First-principles data

Formula	Symmetry	Functional	Result	expt.
NiAs-type niobium monosulfide	-	r2SCAN	density ρ 6.65 g cm⁻³; ΔE vs. competing phases 77 meV atom⁻¹; cohesive energy per atom 5.77 eV atom⁻¹; electronic DOS g(E_F) 0.68 per eV per atom	-
InAlSb2	P-4m2	PBEsol	density ρ 5.026 g cm⁻³; nearest-neighbor distance averaged over all atoms 2.716 Å; lattice constant a 4.484 Å; cell length c 6.332 Å; average In-site bond length (4 nearest neighbors) 2.805 Å	-
BaIBr (barium bromoiodide)	No. 62	r²SCAN+rVV10	density ρ 5.16 g cm⁻³; ΔE vs. competing phases -46 meV atom⁻¹; cohesive energy per atom 4.09 eV atom⁻¹	BaIBr (Pnma): density = 5.2 g/cm³ (single crystal, Eu-doped)
KBiPd2O4	No. 123	r²SCAN+rVV10	density ρ 7.71 g cm⁻³; ΔE vs. competing phases 103 meV atom⁻¹; cohesive energy per atom 3.94 eV atom⁻¹; electronic DOS g(E_F) 0.22 per eV per atom	-
Ba(IO3)2 (barium iodate)	No. 43	PBE	density ρ 4.46 g cm⁻³; ΔE vs. competing phases 20 meV atom⁻¹; cohesive energy per atom 3.61 eV atom⁻¹	Ba(IO3)2 (C2/c): density = 5.23 g/cm³ (293 K)
TlAgZn3Te5	No. 1	r²SCAN+rVV10	density ρ 6.24 g cm⁻³; ΔE vs. competing phases 39 meV atom⁻¹; cohesive energy per atom 2.66 eV atom⁻¹	-
ScNbOs2	No. 225	r2SCAN	density ρ 13.36 g cm⁻³; cohesive energy per atom 7.19 eV atom⁻¹; electronic DOS g(E_F) 0.12 per eV per atom	-
SrYbNi2N2	No. 115	r2SCAN	density ρ 7.35 g cm⁻³; ΔE vs. competing phases 21 meV atom⁻¹; cohesive energy per atom 4.60 eV atom⁻¹; electronic DOS g(E_F) 0.81 per eV per atom	-
BaSrCu4As4	P4mm	r2SCAN	density ρ 6.72 g cm⁻³; ΔE vs. competing phases 12 meV atom⁻¹; cohesive energy per atom 3.69 eV atom⁻¹; electronic DOS g(E_F) 0.35 per eV per atom	-
Ni2AlSi	No. 225	r2SCAN	density ρ 6.42 g cm⁻³; cohesive energy per atom 4.93 eV atom⁻¹; electronic DOS g(E_F) 0.28 per eV per atom	-
K13Fe4O17	No. 2	r²SCAN+U	density ρ 2.79 g cm⁻³; ΔE vs. competing phases 30 meV atom⁻¹	-
KReO4 (potassium perrhenate)	No. 141	r²SCAN+rVV10	density ρ 4.29 g cm⁻³; ΔE vs. competing phases 46 meV atom⁻¹; cohesive energy per atom 5.40 eV atom⁻¹	KReO4 (tetragonal, I41/a): density = 4.68 g/cm³
CaPb(CN2)2	R-3m	r²SCAN+rVV10	density ρ 4.34 g cm⁻³; ΔE vs. competing phases 61 meV atom⁻¹; cohesive energy per atom 5.46 eV atom⁻¹	-
NaLiBe2N2	P21	r²SCAN+rVV10	density ρ 2.17 g cm⁻³; ΔE vs. competing phases 42 meV atom⁻¹; cohesive energy per atom 4.21 eV atom⁻¹	-
BaHgPb	No. 194	PBEsol	density ρ 8.99 g cm⁻³; electronic DOS g(E_F) 0.20 per eV per atom	-
Cu5Ga	No. 12	r2SCAN	density ρ 9.01 g cm⁻³; ΔE vs. competing phases 6 meV atom⁻¹; cohesive energy per atom 3.78 eV atom⁻¹; electronic DOS g(E_F) 0.29 per eV per atom	-
Hf3Zr3N8	No. 166	r²SCAN+rVV10	density ρ 8.19 g cm⁻³; ΔE vs. competing phases 57 meV atom⁻¹; cohesive energy per atom 7.31 eV atom⁻¹	-
Ga4SiTe4	No. 82	r2SCAN	density ρ 5.19 g cm⁻³; ΔE vs. competing phases 43 meV atom⁻¹; cohesive energy per atom 3.14 eV atom⁻¹	-
SrMn2O4	Ama2	PBEsol	density ρ 5.38 g cm⁻³	-
Tb2FeN3	Immm	r2SCAN	density ρ 9.01 g cm⁻³; ΔE vs. competing phases -58 meV atom⁻¹	-
Hf3B2N2	No. 160	r2SCAN	density ρ 12.60 g cm⁻³; cohesive energy per atom 7.32 eV atom⁻¹; electronic DOS g(E_F) 0.169 per eV per atom	-
CaPbTi2O6	No. 107	r2SCAN	density ρ 5.85 g cm⁻³; ΔE vs. competing phases 36 meV atom⁻¹; cohesive energy per atom 6.09 eV atom⁻¹	-
Cd2MgS3	No. 44	PBEsol	density ρ 3.983 g cm⁻³; nearest-neighbor distance averaged over all atoms 2.470 Å; lattice constant a 4.089 Å; b lattice parameter 12.24 Å; cell length c 5.754 Å; average Mg-site bond length (4 nearest neighbors) 2.445 Å	-
Rh3Al4	P4/mmm	PBE	density ρ 6.61 g cm⁻³; ΔE vs. competing phases 55 meV atom⁻¹; cohesive energy per atom 5.32 eV atom⁻¹; electronic DOS g(E_F) 0.38 per eV per atom	-